DFT results

B4AsN3 in P-43m was studied in DFT-PBE, where its unit cell volume (8 atoms) equals 62.70 Å³ and its volume per atom equals 7.838 Å³.

Within PBE+D3(BJ), CuInNF in R3m is found to have a unit cell volume (hexagonal axes) of 155.8 Å³ and a number of atoms in the cell of 12.

Within HSE03, CaMg5Al2 in C2/m is found to have a unit cell volume (Z = 2) of 374.5 Å³ and a volume per atom of 23.40 Å³.

ordered Mg0.4Hg0.2Zn0.4Te in R3m was studied in DFT-PBEsol, where its unit cell volume (hexagonal axes) equals 941.8 Å³ and its number of atoms in the cell equals 30.

Ac2AgAl in Fm-3m was studied in DFT (r2SCAN), where its unit cell volume (16 atoms) equals 505.4 Å³.

Within TPSS, CaRh2Zn2B in P4/mmm is found to have a unit cell volume of 95.00 Å³, a number of formula units Z of 1 and a volume per atom of 15.83 Å³.

YNiP in P-6m2 was studied in DFT (r2SCAN), where its unit cell volume (3 atoms) equals 50.73 Å³ and its volume per atom equals 16.91 Å³.

Within r2SCAN+SOC, RhBiSe in P213 is found to have a unit cell volume (12 atoms) of 255.2 Å³.

Fr3HBr2 in P-3m1 was studied in DFT-PBEsol, where its unit cell volume (Z = 1) equals 262.3 Å³ and its volume per atom equals 43.71 Å³.

Within r2SCAN+rVV10, W2Se3S in P-6m2 is found to have a unit cell volume of 239.9 Å³ and a number of formula units Z of 2.

Within HISS, Hf3Ir3Co3Al2In in Imm2 is found to have a unit cell volume (Z = 2) of 370.2 Å³.

Pd2MnSn in Fm-3m was studied in DFT (r2SCAN), where its unit cell volume (Z = 4) equals 261.6 Å³ and its volume per atom equals 16.35 Å³.

NaLi2VF8 in Cmcm was studied in PBE+U, where its unit cell volume equals 653.3 Å³ and its number of atoms in the cell equals 48.

Within MACE-MPA-0 (machine-learned potential), NaAgGa2Te4 in I-4 is found to have a unit cell volume (Z = 2) of 537.2 Å³.

Bi2CdTe4 in R-3m was studied in r2SCAN+rVV10, where its unit cell volume (hexagonal axes) equals 690.7 Å³ and its number of formula units Z equals 3.

Within WC, RbSrBi in P4/nmm is found to have a unit cell volume (6 atoms) of 279.8 Å³ and a volume per atom of 46.63 Å³.

Within DFT (r2SCAN), BaTh2O2N2 in R-3m is found to have a unit cell volume (hexagonal axes, Z = 3) of 373.4 Å³.

SnO2 in P-3m1 was studied in SevenNet-l3i5+D3(BJ) (machine-learned potential), where its unit cell volume equals 39.99 Å³ and its number of atoms in the cell equals 3.

Within r2SCAN-L, Cs2NaAsBrCl5 in I4mm is found to have a unit cell volume of 588.3 Å³ and a number of atoms in the cell of 20.

half-Heusler MnNiSb in F-43m was studied in DFT (r2SCAN), where its unit cell volume equals 204.4 Å³ and its number of atoms in the cell equals 12.

Ta2NbSe3 in R32 was studied in MS-PBEl, where its unit cell volume (hexagonal axes, 18 atoms) equals 313.3 Å³.

ScSn2SbS6 in P1 was studied in rev-vdW-DF2, where its unit cell volume equals 940.4 Å³ and its number of atoms in the cell equals 40.

K3RbSeTe4 in Ima2 was studied in DFT-PBE, where its unit cell volume equals 1563 Å³ and its number of atoms in the cell equals 36.

La2IrS5 in Pbam was studied in DFT (r2SCAN), where its unit cell volume (Z = 2) equals 342.6 Å³ and its volume per atom equals 21.41 Å³.